DFT results

With r²SCAN, we obtain for P2Rh2Y [No. 129] a zz component of the Y electric-field-gradient tensor in its principal axis system of -0.42 ×10²¹ V/m² and a quadrupole asymmetry parameter for yttrium of 0.00.
With r²SCAN, we obtain for MgZn2-type Re2Sc a zz component of the Sc electric-field-gradient tensor in its principal axis system of 0.13 ×10²¹ V/m², a quadrupole asymmetry parameter for scandium of 0.00, a magnitude of CQ(Sc) of 0.689 MHz and a highest Sc NQR frequency of 0.148 MHz.
Calculations on Ba2Bi4In2Sr [No. 12] with r2SCAN+rVV10 yield a zz component of the Ba electric-field-gradient tensor in its principal axis system of 1.51 ×10²¹ V/m², a quadrupole asymmetry parameter for barium of 0.23, a magnitude of CQ(Ba) of 8.61 MHz, a highest Ba NQR frequency of 4.34 MHz, a zz component of the Sr electric-field-gradient tensor in its principal axis system of 1.91 ×10²¹ V/m² and a quadrupole asymmetry parameter for strontium of 0.96.
Calculations on In4LaMg6 [No. 187] with r²SCAN yield a zz component of the La electric-field-gradient tensor in its principal axis system of -4.44 ×10²¹ V/m², a quadrupole asymmetry parameter for lanthanum of 0.00, a magnitude of CQ(La) of 22.1 MHz and a highest La NQR frequency of 4.74 MHz.
Calculations on AlGeW [No. 22] with r²SCAN yield a zz component of the Al electric-field-gradient tensor in its principal axis system of -2.75 ×10²¹ V/m², a quadrupole asymmetry parameter for aluminum of 0.36, a magnitude of CQ(Al) of 9.74 MHz, a highest Al NQR frequency of 2.85 MHz, a zz component of the Ge electric-field-gradient tensor in its principal axis system of -7.03 ×10²¹ V/m² and a quadrupole asymmetry parameter for germanium of 0.82.
Calculations on As3Be2PSi2 [No. 5] with r²SCAN yield a zz component of the Be electric-field-gradient tensor in its principal axis system of -0.078 ×10²¹ V/m², a quadrupole asymmetry parameter for beryllium of 0.26, a magnitude of CQ(Be) of 0.100 MHz, a highest Be NQR frequency of 0.051 MHz, a zz component of the Si electric-field-gradient tensor in its principal axis system of 0.22 ×10²¹ V/m² and a quadrupole asymmetry parameter for silicon of 0.41.
With r2SCAN+rVV10, we obtain for C12H16Cl2CuN4O2 [P-1] a zz component of the Cu electric-field-gradient tensor in its principal axis system of -9.86 ×10²¹ V/m², a quadrupole asymmetry parameter for copper of 0.14, a magnitude of CQ(Cu) of 52.4 MHz, a highest Cu NQR frequency of 26.3 MHz, a zz component of the O electric-field-gradient tensor in its principal axis system of 16.3 ×10²¹ V/m² and a quadrupole asymmetry parameter for oxygen of 0.57.
Calculations on Ag5Cl12Cr2 [No. 12] with r2SCAN+U yield a zz component of the Cr electric-field-gradient tensor in its principal axis system of -3.53 ×10²¹ V/m², a quadrupole asymmetry parameter for chromium of 0.20, a magnitude of CQ(Cr) of 12.8 MHz and a highest Cr NQR frequency of 6.44 MHz.
With r²SCAN, we obtain for CaB2C2 [I4/mcm] a zz component of the Ca electric-field-gradient tensor in its principal axis system of -0.37 ×10²¹ V/m², a quadrupole asymmetry parameter for calcium of 0.00, a magnitude of CQ(Ca) of 0.369 MHz, a highest Ca NQR frequency of 0.079 MHz, a zz component of the B electric-field-gradient tensor in its principal axis system of 2.66 ×10²¹ V/m² and a quadrupole asymmetry parameter for boron of 0.13.
Calculations on PtRu3Y2 [No. 166] with r²SCAN yield a zz component of the Y electric-field-gradient tensor in its principal axis system of -0.82 ×10²¹ V/m², a quadrupole asymmetry parameter for yttrium of 0.00, a zz component of the Ru electric-field-gradient tensor in its principal axis system of 4.50 ×10²¹ V/m², a magnitude of CQ(Ru) of 50.1 MHz and a highest Ru NQR frequency of 13.6 MHz.
With r²SCAN, we obtain for Ca3MgRh8 [R3m] a zz component of the Mg electric-field-gradient tensor in its principal axis system of -0.07 ×10²¹ V/m², a quadrupole asymmetry parameter for magnesium of 0.00, a magnitude of CQ(Mg) of 0.356 MHz and a highest Mg NQR frequency of 0.107 MHz.
Calculations on CMnPdY2 [No. 123] with r²SCAN yield a zz component of the Pd electric-field-gradient tensor in its principal axis system of 7.08 ×10²¹ V/m², a quadrupole asymmetry parameter for palladium of 0.00, a magnitude of CQ(Pd) of 113 MHz, a highest Pd NQR frequency of 33.9 MHz, a zz component of the C electric-field-gradient tensor in its principal axis system of -1.29 ×10²¹ V/m² and a quadrupole asymmetry parameter for carbon of 0.00.
Calculations on K2Hf(BO3)2 [R-3m] with r²SCAN yield a zz component of the O electric-field-gradient tensor in its principal axis system of -6.53 ×10²¹ V/m², a quadrupole asymmetry parameter for oxygen of 0.84, a magnitude of CQ(O) of 4.04 MHz and a highest O NQR frequency of 1.10 MHz.
With r²SCAN, we obtain for Li3Ce2ZrSe6 [C2/m] a zz component of the Zr electric-field-gradient tensor in its principal axis system of 5.03 ×10²¹ V/m², a quadrupole asymmetry parameter for zirconium of 0.53, a magnitude of CQ(Zr) of 21.4 MHz and a highest Zr NQR frequency of 6.12 MHz.
With r²SCAN, we obtain for As2CuSc [No. 139] a zz component of the Sc electric-field-gradient tensor in its principal axis system of 1.28 ×10²¹ V/m², a quadrupole asymmetry parameter for scandium of 0.00, a magnitude of CQ(Sc) of 6.80 MHz, a highest Sc NQR frequency of 1.46 MHz, a zz component of the Cu electric-field-gradient tensor in its principal axis system of 0.94 ×10²¹ V/m² and a quadrupole asymmetry parameter for copper of 0.00.
Calculations on BiCu3Ni4O12 [No. 204] with r2SCAN+U yield a zz component of the Bi electric-field-gradient tensor in its principal axis system of 0.00 ×10²¹ V/m², a zz component of the Cu electric-field-gradient tensor in its principal axis system of -12.6 ×10²¹ V/m², a quadrupole asymmetry parameter for copper of 0.18, a magnitude of CQ(Cu) of 67.0 MHz, a highest Cu NQR frequency of 33.7 MHz and a zz component of the Ni electric-field-gradient tensor in its principal axis system of -1.38 ×10²¹ V/m².
Calculations on Ag8GaZn2 [No. 12] with r²SCAN yield a zz component of the Zn electric-field-gradient tensor in its principal axis system of -1.02 ×10²¹ V/m², a quadrupole asymmetry parameter for zinc of 0.53, a magnitude of CQ(Zn) of 3.00 MHz, a highest Zn NQR frequency of 0.857 MHz, a zz component of the Ga electric-field-gradient tensor in its principal axis system of -1.59 ×10²¹ V/m² and a quadrupole asymmetry parameter for gallium of 0.27.
Calculations on CsErS2 [No. 194] with r2SCAN+rVV10 yield a zz component of the Cs electric-field-gradient tensor in its principal axis system of -19.1 ×10²¹ V/m², a quadrupole asymmetry parameter for cesium of 0.00, a magnitude of CQ(Cs) of 1.58 MHz and a highest Cs NQR frequency of 0.339 MHz.
With r2SCAN+rVV10, we obtain for C44H32O2P2 [No. 5] a zz component of the P electric-field-gradient tensor in its principal axis system of -15.7 ×10²¹ V/m², a quadrupole asymmetry parameter for phosphorus of 0.88, a zz component of the O electric-field-gradient tensor in its principal axis system of 16.0 ×10²¹ V/m², a quadrupole asymmetry parameter for oxygen of 0.53, a magnitude of CQ(O) of 9.92 MHz and a highest O NQR frequency of 2.83 MHz.
Calculations on GaIn2Pt9 [No. 123] with r²SCAN yield a zz component of the In electric-field-gradient tensor in its principal axis system of 0.77 ×10²¹ V/m², a quadrupole asymmetry parameter for indium of 0.00, a magnitude of CQ(In) of 14.4 MHz, a highest In NQR frequency of 2.40 MHz, a zz component of the Ga electric-field-gradient tensor in its principal axis system of -0.79 ×10²¹ V/m² and a quadrupole asymmetry parameter for gallium of 0.00.
Calculations on BaSr2Al2Sn2 [Immm] with r²SCAN yield a zz component of the Sn electric-field-gradient tensor in its principal axis system of 5.24 ×10²¹ V/m² and a quadrupole asymmetry parameter for tin of 0.73.
With r2SCAN+U, we obtain for Ca2FMoO4 [No. 12] a zz component of the Ca electric-field-gradient tensor in its principal axis system of 1.55 ×10²¹ V/m², a quadrupole asymmetry parameter for calcium of 0.97, a magnitude of CQ(Ca) of 1.53 MHz, a highest Ca NQR frequency of 0.295 MHz, a zz component of the Mo electric-field-gradient tensor in its principal axis system of -13.6 ×10²¹ V/m² and a quadrupole asymmetry parameter for molybdenum of 0.51.
Calculations on FeGaTi2 [No. 123] with r²SCAN yield a zz component of the Ti electric-field-gradient tensor in its principal axis system of -0.03 ×10²¹ V/m², a zz component of the Fe electric-field-gradient tensor in its principal axis system of 0.93 ×10²¹ V/m², a quadrupole asymmetry parameter for iron of 0.00, a zz component of the Ga electric-field-gradient tensor in its principal axis system of -3.31 ×10²¹ V/m², a quadrupole asymmetry parameter for gallium of 0.00 and a magnitude of CQ(Ga) of 13.7 MHz.
With r²SCAN, we obtain for AuCr2Pd9 [No. 123] a zz component of the Cr electric-field-gradient tensor in its principal axis system of 0.76 ×10²¹ V/m², a quadrupole asymmetry parameter for chromium of 0.00, a magnitude of CQ(Cr) of 2.74 MHz and a highest Cr NQR frequency of 1.37 MHz.